Computed values

| Compound | Space group | Functional | Bulk modulus [GPa] |
|---|---|---|---|
| monoclinic ordered Sr₀.₅Ca₀.₅TiGeO₅ | P2₁ | r2SCAN+rVV10 | 122 |
| monoclinic Mn₃Pd₅CuPb | C2/m | r2SCAN meta-GGA | 132 |
| Sr2NiRh | P21/m | r2SCAN meta-GGA | 43 |
| monoclinic BiSb₇Te₁₂ | C2/m | r2SCAN+rVV10 | 31 |
| cubic CrIr₃ | Pm3̄m | r2SCAN meta-GGA | 315 |
| trigonal B₂Al₂NP₃ | P3m1 | r2SCAN meta-GGA | 136 |
| Ti3Mn8Al | P3m1 | r2SCAN meta-GGA | 75 |
| trigonal NaLuMg₂Cd₄Te₈ | P3̄m1 | r2SCAN+rVV10 | 38 |
| tetragonal Mg₆CuZn | I4/mmm | PET-MAD-S 1.6 (machine-learned potential) | 44 |
| hexagonal barium fluoride phosphate | P6₃/m | r2SCAN meta-GGA | 70 |
| ZrSi2-type hafnium digermanide | - | DFT (PBEsol) | 125 |
| In7AlP8 | F-43m | r2SCAN meta-GGA | 71 |